Computed values

Hg5TlCl11 in C2/m, monoclinic
functional: r2SCAN+rVV10
C11: 28.4 GPa
C12: 12.4 GPa
C13: 14.0 GPa
C22: 28.4 GPa
C23: 9.5 GPa
C33: 40.9 GPa